formula & symmetry & method & volume of the conventional unit cell [Å³] & number of atoms in the cell \\
\hline
C6Cl3F3 & C2/c & r2SCAN+D3(BJ) & 727.1 & 48 \\